When a Te<sub>Ti</sub> center in 1T-TiSe<sub>2</sub> (1 in 9) is calculated with HISS, the density of states within about 0.4 eV of the Fermi level is 0.026 states/eV per atom.
When Hf2GaN (R-3m) is calculated with DFT-PBEsol, the density of states within about 0.4 eV of the Fermi level is 0.337 states/eV per atom.
We ran DFT-HSE06 on Pu<sub>2</sub>Zn<sub>3</sub>Ga (No. 166) and found that its density of states within about 0.4 eV of the Fermi level is 0.687 states/eV per atom, its spin polarisation near the Fermi level is 49.54 % and its largest spin moment on one atom is 5.075 μB.
When Ba<sub>2</sub>GaBi<sub>5</sub> (No. 107) is calculated with DFT-HSE06, the density of states within about 0.4 eV of the Fermi level is 0.465 states/eV per atom.